HSE06 + spin-orbit coupling run on hexagonal TaN [P-62m, no. 189] finished: Seebeck coefficient at zero doping and T = 300 K = -1 μV/K, Seebeck coefficient at zero doping and T = 600 K = -1 μV/K, Seebeck coefficient at zero doping and T = 900 K = -2 μV/K
DFT-r2SCAN run on CuZnSeS [R3m] finished: orbital-resolved DOS at EF for Cu 3d (eV⁻¹ per Cu atom) = 0.69, orbital-resolved DOS at EF for Zn 3d (eV⁻¹ per Zn atom) = 0.040, orbital-resolved DOS at EF for Se 4p (eV⁻¹ per Se atom) = 0.58, orbital-resolved DOS at EF for S 3p (eV⁻¹ per S atom) = 0.76
r2SCAN+rVV10 run on monoclinic C11H4O3S2 [P21, no. 4] finished: slope of Eg versus pressure = -150 meV/GPa, calculated dE_g/d ln V = 1.89 eV, calculated direct-gap volume deformation potential aV = 1.89 eV, incompressibility K = 12.6 GPa
DFT-r2SCAN run on tetragonal PdPt9Al2 [P4/mmm, no. 123] finished: NN Pt–Al separation = 2.69 Å, shortest Pt–Pt bond length = 2.73 Å, NN Pd–Pt separation = 2.77 Å
r2SCAN+rVV10 run on W(111)/single-layer BiOCl contact finished: Wad (unrelaxed) = 0.865 J m-2, height of the monolayer above the substrate surface = 2.34 Å, work function Φ of the contact = 4.26 eV, vacuum-level shift ΔE_vac upon sheet adsorption = -0.0950 eV
DFT (LDA) run on GeP, 2D sheet, parallel-stacked bilayer, P on top of P finished: bilayer binding energy = 0.072 J m-2
r2SCAN+U and HSE06 run on K2CoV2O7 [P-421m] finished: high-frequency dielectric constant = 2.98, ε0 − ε∞ = 3.50, refractive index = 1.73, birefringence Δn = 0.188, R (below Eg) = 0.071, αe = 18.9 Å³ per formula unit
r2SCAN+rVV10 run on monoclinic V5Te8 [C2/m, no. 12] finished: logarithmic derivative of the magnetic moment with respect to volume = 0.51, incompressibility K = 53.4 GPa
DFT-PBEsol run on cubic Zr3AlO [Pm-3m, no. 221] finished: shear elastic modulus = 15 GPa, modulus of elasticity = 42 GPa
DFT-r2SCAN run on tetragonal NiRhGa2 [P4/mmm, no. 123] finished: absorption cross section per unit volume of a small sphere in water from 400 to 700 nm = 19 μm²/μm³, absorption cross section per unit volume of a small sphere in water from 700 to 1350 nm = 6.9 μm²/μm³
DFT-PBEsol run on orthorhombic CaMg2Pt [Pnma, no. 62], neutral Ca vacancy (VCa), 32-atom cell, μi = μi(pure element) finished: defect formation energy = 2.2 eV
r2SCAN+U shifted to the HSE06 gap run on orthorhombic SrLa3Ni2O8 [Amm2, no. 38] finished: calculated absorption onset relative to the band gap = 0.19 eV, energy at which direct absorption first reaches 10 per micrometre = 1.57 eV, optical absorption coefficient for vertical transitions at a wavelength of 589 nm = 19 per μm, ideal solar cell efficiency for a 0.5 μm thick absorber with direct absorption only = 26.2 %
DFT-r2SCAN run on triclinic SrAg2SiSeS3 [P1, no. 1] finished: electron Fröhlich coupling constant = 1.25, electron polaron binding energy = 28 meV, polaronic electron mass = 0.34 m_0, Fröhlich α (holes) = 1.54, binding energy E_pol of a hole polaron = 35 meV, h⁺ polaron eff. mass = 0.55 m_0
SevenNet-0+D3(BJ) (machine-learned potential) run on Ba4Y3BiO10 [P1] finished: lowest zone-centre optic mode frequency (negative when imaginary) = 29.22 1/cm
r2SCAN+rVV10 run on AgPd2AuF8 [P-1] finished: shear elastic modulus = 17.7 GPa, modulus of elasticity = 48.3 GPa, ν = 0.36, D_calc = 6.71 g cm⁻³, incompressibility K = 51.7 GPa, elastic anisotropy index Aᵁ = 2.1
DFT-r2SCAN run on ZnAl2Se2S2 [Pm] finished: elastic modulus c44 = 21.0 GPa, elastic modulus c55 = 20.0 GPa, elastic modulus c66 = 20.4 GPa, elastic modulus c15 = -1.5 GPa, elastic modulus c25 = -1.2 GPa, elastic modulus c35 = -1.6 GPa
DFT-r2SCAN run on trigonal Sc2PtAuGe2 [P3m1, no. 156] finished: intensity reflection coefficient at 450 nm = 51 %, intensity reflection coefficient at 550 nm = 49 %, intensity reflection coefficient at 633 nm = 49 %, intensity reflection coefficient at 650 nm = 48 %
DFT-r2SCAN run on monoclinic CrMn2Ru3 [C2/c, no. 15] finished: orbital-resolved DOS at EF for Cr 3d (eV⁻¹ per Cr atom) = 0.81, orbital-resolved DOS at EF for Mn 3d (eV⁻¹ per Mn atom) = 0.60, orbital-resolved DOS at EF for Ru 4d (eV⁻¹ per Ru atom) = 1.08
r2SCAN+U run on monoclinic Cs2PuI2Br4 [C2/m, no. 12] finished: ΔE_hull = 31 meV/atom, D_calc = 4.72 g cm⁻³
DFT-r2SCAN run on trigonal SrCa2O3(10-12) slab [P-3m1, no. 164] finished: surface ionization potential = 4.0 eV
r2SCAN + spin-orbit coupling run on Sr3AlSb3 [Cmce] (remark: The undoped crystal's own electrons and holes change the coefficient by 10 μV/K or more up to 10¹⁹ per cm³ at 900 K, and the second set's often at heavier doping and lower temperature too. Those values hang on the gap, and on giving electrons and holes the same relaxation time. r2SCAN usually makes a gap too narrow. HSE06 gives these bands a gap of 0.83 eV) finished: ratio of a-axis electrical conductivity to relaxation time at 300 K without doping = 2.6e-06 ×10¹⁸ per Ω m s, ratio of a-axis electrical conductivity to relaxation time at 600 K without doping = 0.0047 ×10¹⁸ per Ω m s, ratio of a-axis electrical conductivity to relaxation time at 900 K without doping = 0.071 ×10¹⁸ per Ω m s, ratio of b-axis electrical conductivity to relaxation time at 300 K without doping = 3.2e-06 ×10¹⁸ per Ω m s, ratio of b-axis electrical conductivity to relaxation time at 600 K without doping = 0.0060 ×10¹⁸ per Ω m s, ratio of b-axis electrical conductivity to relaxation time at 900 K without doping = 0.096 ×10¹⁸ per Ω m s
r2SCAN+rVV10 with HSE06 band edges run on W(111)/single-layer Sb2Te3 contact (remark: the sheet didn't stay whole; this method failed a lab check: a barrier's change between two contacts, against spectra) finished: n-type barrier height = 0.0234 eV, p-type barrier height = 0.711 eV
DFT-r2SCAN run on orthorhombic Cu2RhAl3 [Cmmm, no. 65] finished: lowest zone-centre optic mode frequency (negative when imaginary) = 76.98 1/cm
r2SCAN+rVV10 run on monoclinic C10H14N2NiO6 [P21, no. 4] finished: me* along a = 2.7 m_0
DFT-HSE06 run on monoclinic Na2SrV3O9 [P21/c, no. 14] finished: calculated band gap = 3.5 eV
r2SCAN + spin-orbit coupling run on LiInF4 [Pbcn] finished: spin splitting ΔEVB = 0.00 meV, valence-band spin-splitting constant = 0.00 eV Å, magnitude of the conduction-band spin splitting = 0.00 meV, k-linear conduction-band spin-splitting coefficient = 0.00 eV Å
DFT-HSE06 run on monoclinic PtPd2Zn6 [C2/m, no. 12], biaxial ε∥ = -1.5%, (001) plane finished: calculated band gap = 0.0 eV
DFT-r2SCAN run on fcc Cu(110) slab, terminated by half a layer of Cu over Cu finished: mean in-plane tensile surface stress = 1.7 N/m
r2SCAN+rVV10 run on hexagonal CdTe [P63/m, no. 176] finished: formation energy per atom = -0.4 eV atom⁻¹ [experiment: CdTe (F-43m): formation enthalpy = -92.5 kJ/mol (single crystal, 298 K)]
SG4 run on RbNaSb2S4 [C2] (remark: without LO-TO splitting) finished: highest Γ-point phonon frequency = 330 1/cm
DFT-r2SCAN run on triclinic Ca4LaBiTa2O12(-111) slab [P1, no. 1] finished: specific surface energy = 1.2 J m-2
r2SCAN+rVV10 run on orthorhombic La3InSe6 [Cmc21, no. 36] finished: ΔE_hull = 29 meV/atom, E_coh = 5.08 eV atom⁻¹, D_calc = 5.56 g cm⁻³